Task: estimate the r2SCAN result for tetragonal Fe2V [I4/mmm, no. 139].
Answer: lightness (L*) 77, CIE a* 0.00, CIE b* -1 and CIELAB chroma 1

Task: estimate the r²SCAN+U+rVV10 result for rhombohedral Mn2K3Br8 [R-3m, no. 166].
Answer: principal component of the electric field gradient at the manganese site -2.54 ×10²¹ V/m², Mn quadrupolar asymmetry parameter η_Q 0.00, Mn NQCC (absolute value) 20.2 MHz and highest Mn NQR frequency 6.07 MHz

Task: estimate the r2SCAN result for tetragonal In3Zr [I4/mmm, no. 139].
Answer: Drude plasma energy 4.5 eV, Fermi velocity v_F (rms) 0.73 ×10⁶ m/s, total DOS at the Fermi level (both spins) 0.32 per eV per atom, total e–ph coupling constant 0.23, electron–phonon transport coupling constant λ_tr 0.24 and phonon energy at which the cumulative transport electron-phonon coupling reaches half its total 13 meV

Task: estimate the r2SCAN result for the (10-10) surface of 2H-CuAlO2 [P63/mmc] (ending in CuO2 over 2 Al).
Answer: specific surface energy 1.15 J/m^2

Q: What does r²SCAN+SOC give for tetragonal Bi2Ba5O2 [P4/mmm, no. 123] (remark: The undoped crystal's own electrons and holes change the coefficient by 10 μV/K or more up to 10¹⁸ per cm³ at 300 K, up to 10¹⁹ at 600 K and up to 10¹⁹ at 900 K, and the second set's often at heavier doping and lower temperature too. Those values hang on the gap, and on giving electrons and holes the same relaxation time. r2SCAN usually makes a gap too narrow. HSE06 gives these bands a gap of 0.16 eV)?
A: The thermopower of the undoped material at 300 K assuming DOS-proportional scattering is 44 μV K⁻¹, the thermopower of the undoped material at 600 K assuming DOS-proportional scattering is 36 μV K⁻¹ and the thermopower of the undoped material at 900 K assuming DOS-proportional scattering is 23 μV K⁻¹.

Q: What does r²SCAN+rVV10 give for tetragonal SrBaS2 [P4/mmm, no. 123]?
A: The G is 30.3 GPa, the Young's modulus (Y) is 75.5 GPa, the Poisson ratio is 0.25, the mass per unit volume is 3.98 g/cm3, the hydrostatic bulk modulus is 49.9 GPa and the A_U is 0.79.

Q: What does HSE06 give for a substitutional Li impurity at the Ca site in breyite (calcium metasilicate) [P-1, no. 2] (site 2i at 0.41 0.77 0.35) (remark: further charges may be stable)?
A: The transition level ε(+/−) measured from the VBM is 1.00 eV and the transition level ε(+/−) measured down from the CBM is 5.61 eV.

Task: estimate the HSE06 result for ilmenite-type zinc metagermanate [R-3, no. 148] (-1.5% biaxial strain in the (11-20) plane).
Answer: calculated direct band gap 4.648 eV and 50th-percentile optical transition energy 12.41 eV

Q: What does r²SCAN+rVV10 give for orthorhombic Na5KP2 [Immm, no. 71]?
A: The mean Bader atomic volume of potassium is 28.1 Å^3, the mean Bader atomic volume of sodium is 13.3 Å^3 and the mean Bader atomic volume of phosphorus is 67.6 Å^3.

Q: What does r²SCAN+rVV10 give for monoclinic SnPtSe4 [P2/m, no. 10] (at 600 K)?
A: The a-axis lattice thermal conductivity is 8.7 W/m·K, the lattice thermal conductivity along [010] is 10 W/m·K and the κ_ph ∥ c is 0.71 W/m·K.

Task: estimate the r2SCAN result for trigonal AlCuCoHf [P-3m1, no. 164].
Answer: maximum spin moment within an atomic sphere 0.99 μ_B

Q: What does r2SCAN give for triclinic NbAmEuSrO6 [P-1, no. 2]?
A: The magnetization M is 1.30 Bohr magnetons per atom.

Task: estimate the r2SCAN result for monoclinic bismuth(III) arsenate [P21/c, no. 14].
Answer: elastic stiffness constant C11 207 GPa, elastic stiffness constant C12 54.4 GPa, elastic stiffness constant C13 56.0 GPa, elastic stiffness constant C22 107 GPa, elastic stiffness constant C23 64.6 GPa and elastic stiffness constant C33 157 GPa

Q: What does r2SCAN give for SrGeO3 [P212121]?
A: The highest electromechanical coupling k² in the thickness-shear mode is 0.5 %, the maximum e_31,f is 0.17 C/m2 and the maximum thin-film energy harvesting figure of merit is 0.34 GPa.

Q: What does HSE06 give for Tl4YCl7 [C2/m]?
A: The calculated E_g^dir is 4.10 eV, the bandgap calculated with spin–orbit coupling (SOC) is 3.69 eV and the calculated minimum direct band gap with spin-orbit coupling is 3.91 eV.

Task: estimate the r2SCAN result for trigonal IrPdSrO6 [P-31c, no. 163] (at 600 K).
Answer: third-order force as a percentage of the second-order force for classical thermal displacements 20, percent of heat-carrying phonon scattering due to four-phonon processes 10 and percentage contribution of tunneling to thermal conductivity 9

Task: estimate the r²SCAN+rVV10 result for orthorhombic NbTe3 [Cmcm, no. 63].
Answer: DOS(E_F) 0.41 per eV per atom

Task: estimate the r2SCAN result for NiAu3Zn6 [P21/m].
Answer: V/N 14.6 Å3/atom

Q: What does r²SCAN+D3(BJ) give for monoclinic gold trichloride [P21/c, no. 14] (remark: doubtful)?
A: The harmonic mean of the directional hole effective masses is 1.905 m0.

Q: What does r²SCAN+SOC give for p-type transport in orthorhombic HfCuYS4 [Imma, no. 74] (remark: The undoped crystal's own electrons and holes change the coefficient by 10 μV/K or more up to 10¹⁹ per cm³ at 600 K and up to 10²⁰ at 900 K, and the second set's often at heavier doping and lower temperature too. Those values, of which some even have their sign reversed, hang on the gap, and on giving electrons and holes the same relaxation time. r2SCAN usually makes a gap too narrow. HSE06 gives these bands a gap of 0.99 eV)?
A: The absolute Seebeck coefficient S(T = 900 K) at doping level N = 1e+18 cm⁻³ is -77 μV K⁻¹, the absolute Seebeck coefficient S(T = 900 K) at doping level N = 1e+19 cm⁻³ is 33 μV K⁻¹, the absolute Seebeck coefficient S(T = 900 K) at doping level N = 1e+20 cm⁻³ is 267 μV K⁻¹ and the absolute Seebeck coefficient S(T = 900 K) at doping level N = 1e+21 cm⁻³ is 135 μV K⁻¹.

Task: estimate the r2SCAN result for the (11-1) surface of monoclinic MgLiCs13Ge16 [P21/c, no. 14] (remark: may be polar).
Answer: specific surface energy 0.29 J/m^2

Q: What does r²SCAN+rVV10 give for trigonal K5RbAs2 [P3m1, no. 156]?
A: The energy above the ground-state hull is 2 meV per atom, the E_coh per atom is 1.91 eV atom⁻¹ and the mass per unit volume is 2.40 g/cm3.

Q: What does r²SCAN+rVV10 give for glassy (Bi2O3)0.595(SiO2)0.276(Nb2O5)0.129 (remark: a learned potential made the glass)?
A: The clamped-ion relative permittivity is 4.57 and the static permittivity ε_s is 26.1.

Q: What does r2SCAN give for monoclinic Pd3IrZr4 [Pm, no. 6]?
A: The DOS(E_F) (with SOC) is 0.70 per eV per atom.